Computed values

When BiGe2Sb3Te8 in No. 8 is calculated with HSE06 (remark: doubtful: it includes the strain energy of another functional's geometry), the formation energy referenced to the R3m phases of GeSb2Te4 and GeBi2Te4 is 0.760 meV per atom.